Calculated properties

r2SCAN meta-GGA run on MgPd9Al2 (space group P4/mmm) finished: Im ε_inter at ħω = 0.5 eV = 75, Im ε_inter at ħω = 0.75 eV = 40, Im ε_inter at ħω = 1 eV = 29, Im ε_inter at ħω = 1.25 eV = 21, Im ε_inter at ħω = 1.5 eV = 22, Im ε_inter at ħω = 2 eV = 28
r2SCAN meta-GGA run on TaRhPtCu (space group I-4m2) finished: Im ε_inter at ħω = 3 eV = 21, Im ε_inter at ħω = 5 eV = 12
r2SCAN meta-GGA run on Cr3Ir (space group Pm-3n) finished: Im ε_inter at ħω = 3 eV = 26, Im ε_inter at ħω = 5 eV = 12
r2SCAN meta-GGA run on Hf5BN4 (space group I4/m) finished: Im ε_inter at ħω = 0.5 eV = 58, Im ε_inter at ħω = 0.75 eV = 35, Im ε_inter at ħω = 1 eV = 14, Im ε_inter at ħω = 1.25 eV = 8.5, Im ε_inter at ħω = 1.5 eV = 5.4, Im ε_inter at ħω = 2 eV = 3.7
r2SCAN meta-GGA run on HfB12 (space group Fm-3m) finished: Im ε_inter at ħω = 3 eV = 7.3, Im ε_inter at ħω = 5 eV = 11
r2SCAN meta-GGA run on NiRh3 (space group I4/mmm) finished: Im ε_inter at ħω = 0.5 eV = 171, Im ε_inter at ħω = 0.75 eV = 104, Im ε_inter at ħω = 1 eV = 79, Im ε_inter at ħω = 1.25 eV = 78, Im ε_inter at ħω = 1.5 eV = 58, Im ε_inter at ħω = 2 eV = 33
r2SCAN meta-GGA run on LaPt4CuGa2 (space group R-3m) finished: Im ε_inter at ħω = 0.5 eV = 67, Im ε_inter at ħω = 0.75 eV = 48, Im ε_inter at ħω = 1 eV = 38, Im ε_inter at ħω = 1.25 eV = 31, Im ε_inter at ħω = 1.5 eV = 27, Im ε_inter at ħω = 2 eV = 18
r2SCAN meta-GGA run on Pd5Cu2Ag2 (space group P-1) finished: Im ε_inter at ħω = 0.5 eV = 77, Im ε_inter at ħω = 0.75 eV = 49, Im ε_inter at ħω = 1 eV = 43, Im ε_inter at ħω = 1.25 eV = 32, Im ε_inter at ħω = 1.5 eV = 25, Im ε_inter at ħω = 2 eV = 17
r2SCAN meta-GGA run on Ta3Cr8In (space group P3m1) finished: Im ε_inter at ħω = 0.5 eV = 89, Im ε_inter at ħω = 0.75 eV = 59, Im ε_inter at ħω = 1 eV = 54, Im ε_inter at ħω = 1.25 eV = 41, Im ε_inter at ħω = 1.5 eV = 34, Im ε_inter at ħω = 2 eV = 34
r2SCAN meta-GGA run on Ti6SiTe2 (space group P-62m) finished: Im ε_inter at ħω = 0.5 eV = 61, Im ε_inter at ħω = 0.75 eV = 39, Im ε_inter at ħω = 1 eV = 38, Im ε_inter at ħω = 1.25 eV = 38, Im ε_inter at ħω = 1.5 eV = 35, Im ε_inter at ħω = 2 eV = 21
r2SCAN meta-GGA run on ThV2Si2C (space group P4/mmm) finished: Im ε_inter at ħω = 3 eV = 17, Im ε_inter at ħω = 5 eV = 10
r2SCAN meta-GGA run on LaFeGeN (space group P4/nmm) finished: Im ε_inter at ħω = 3 eV = 11, Im ε_inter at ħω = 5 eV = 8.2